Computed values

[r²SCAN] Ce3BeCrS7(11-20) surface (P6_3, No. 173), top layer Ce, then CeS2, 2 S, Ce and 2 S, from the bulk band edges: surface electron affinity χ = 2.8 eV